When Na7O2At3 in I4/mmm is calculated with DFT-HSE06, the calculated band gap is 2.8 eV.